DFT results

Task: estimate the r²SCAN+rVV10 result for Bi2SbSe3 in P-3m1.
Answer: volume of the unit cell (12 atoms) 354.7 Å³

Task: estimate the DFT (r2SCAN) result for InTi2O5 in C2/m.
Answer: conventional cell volume 401.6 Å³ and number of atoms in the cell 32

Task: estimate the r²SCAN+rVV10 result for FrK4I5 in Immm.
Answer: unit cell volume 932.8 Å³, number of formula units Z 2 and volume per atom 46.64 Å³

Task: estimate the PET-OMat-S (machine-learned potential) result for Mo3Ta5 in P4/mmm.
Answer: unit cell volume 137.4 Å³ and number of atoms in the cell 8

Q: What does PET-OMat-S+D3(BJ) (machine-learned potential) give for CBr3F3Ge in C2/m?
A: The conventional cell volume (32 atoms) is 793.7 Å³.

Q: What does HSE06+D3 give for ZnHgSe2 in Pna21?
A: The unit cell volume (16 atoms) is 399.0 Å³.

Q: What does DFT (r2SCAN) give for Ga2Cu6Ca in P4/mmm?
A: The conventional cell volume (Z = 1) is 133.3 Å³.

Task: estimate the r²SCAN+rVV10 result for CrRb2I4 in Cmce.
Answer: unit cell volume (28 atoms) 1155 Å³

Q: What does WC give for In2AsSb in P3m1?
A: The conventional cell volume is 124.9 Å³ and the number of atoms in the cell is 4.

Q: What does MS-PBEl give for GaKSe2 in I-42d?
A: The volume of the unit cell (Z = 4) is 489.4 Å³.

Task: estimate the SevenNet-0 (machine-learned potential) result for Ti2PbSrO6 in I-42m.
Answer: unit cell volume 247.6 Å³ and number of atoms in the cell 20

Task: estimate the r²SCAN+U+rVV10 result for TcCoO4 in Cmmm.
Answer: cell volume 238.6 Å³ and number of formula units Z 4